Computed values

## AgIn2AsS2 (Cm, no. 8), bands: hse06, direction: fastest, kelvin: 300, field: 100, length: 50
ensemble Monte Carlo (on r2SCAN's valleys corrected by HSE06) results
maximum drift velocity of electrons: 2.22 10⁷ cm/s
field at which electrons reach 90% of their maximum velocity: 13 kV/cm
field at the electrons' peak velocity: 18 kV/cm
fall of the electrons' velocity between the field of its maximum and twice that field: 28 %
mean velocity of electrons over their first 50 nm at 100 kV/cm: 4.27 10⁷ cm/s
electron mobility along the field by Monte Carlo: 2400 cm²/(V s)

## CrV2O3F3 (Pmn2_1, no. 31)
r2SCAN+U results
shear modulus: 76 GPa
Young's modulus: 198 GPa

## CaNi2GeAs (I4mm, no. 107)
r2SCAN results
absorption of a small sphere in water (400 to 700 nm): 19 μm²/μm³
absorption of a small sphere in water (700 to 1350 nm): 10 μm²/μm³

## vanadium(V) oxyfluoride (I4_1/a, no. 88), temperature: 300
Boltzmann equation in PET-MAD, on a structure that the potential relaxed and DFT didn't results
mean lattice thermal conductivity at 300 K by the Boltzmann equation in a learned potential: 0.86 W/(m K)
lattice thermal conductivity in its best direction at 300 K by the Boltzmann equation in a learned potential: 1.02 W/(m K)
lattice thermal conductivity in its worst direction at 300 K by the Boltzmann equation in a learned potential: 0.54 W/(m K)
ratio of the best direction's lattice thermal conductivity to the worst's at 300 K by the Boltzmann equation in a learned potential: 1.90
mean lattice thermal conductivity with one isotope of each element at 300 K by the Boltzmann equation in a learned potential: 0.86 W/(m K)
mean width of the phonons, as a share of their frequency, at 300 K by the Boltzmann equation in a learned potential: 5.10 %

## FrAuPo (Pmma, no. 51)
r2SCAN+rVV10 results
distance to the next valence band: 0.32 eV

## YbTe2 (P4/nmm, no. 129)
r2SCAN+rVV10 results
energy above hull: 46 meV/atom
cohesive energy: 3.66 eV/atom
density: 8.18 g/cm³
formation energy with spin-orbit coupling: -1.248 eV/atom

## MoTi2Al (Fm-3m)
PBEsol results
density of states within about 0.2 eV of the Fermi level: 0.716 states/eV per atom
mean Fermi velocity: 3.122 10⁵ m/s

## Ac3AsS5Cl2 (Cc)
r2SCAN+rVV10 results
energy of formation: -2.16 eV per atom

## Sr2AgP (Cmcm, no. 63)
HSE06 results
calculated band gap: 0.00 eV

## ZnAlAsSe (R3m, no. 160)
PBEsol results
mean electron mass: 0.11 electron masses

## CaLa5Mg4 (P4/mmm, no. 123)
r2SCAN results
calculated band gap: 0.00 eV

## Zr3TiO8 (I-42m), (112) surface, ending in O over O and 2 O, from the bulk band edges
r2SCAN results
surface electron affinity: 3.35 eV

## Na3Pd3IrO8 (C2/m, no. 12)
r2SCAN results
energy of formation: -1.01 eV per atom

## V(110)/Zr-terminated CaZrO3(010) (orthorhombic perovskite type) interface
r2SCAN+rVV10 with HSE06 band edges results
electron barrier: 1.67 eV

## La4Os (I4_1/amd, no. 141), (101) surface
LDA results
work function: 2.91 eV

## ScNi3Ga2 (P6_3/mmc, no. 194), -3% uniaxial strain along [0001], other dimensions held
r2SCAN results
density of states within about 0.4 eV of the Fermi level: 0.455 states/eV per atom
energy relative to the unstrained cell: 8.164 meV/atom
uniaxial stress, positive in tension: -6.872 GPa